{"formula": "(110) InRu₂Y₃ surface", "sg": "Cmcm", "xc": "RPBE", "remark": "on (110), next to Ru and Y", "activation barrier E_a for N₂(ads) dissociation calculated with the RPBE functional [eV]": 0.60, "dissociative chemisorption energy of N₂ with fragments on neighbouring sites at the RPBE level [eV]": -1.31}